crystal, symmetry, theory, G [GPa], E [GPa], Poisson coefficient, mass density [g/cm^3], incompressibility K [GPa], universal elastic anisotropy index
P2Se, Cm, r²SCAN+rVV10, 11.3, 28.8, 0.27, 3.12, 14.3, 7.4
Hf2NbCo2, Immm, DFT-r2SCAN, 49.0, 134, 0.37, 11.5, 170, 0.31